Crystal  Space group  Theory  Result
rocksalt tantalum monocarbide  -  DFT (PBE)  volume of the unit cell 89.82 Å³; number of atoms in the cell 8; volume per atom 11.23 Å³
InGa3P4  R3m  GFN1-xTB (tight binding)  cell volume (hexagonal axes) 555.6 Å³; number of formula units Z 3
Co2GeSi  P21  r2SCAN meta-GGA  unit-cell volume (8 atoms) 89.92 Å³; volume per atom 11.24 Å³
rutile stannic oxide  P42/mnm  r2SCAN meta-GGA  unit-cell volume (Z = 2) 72.52 Å³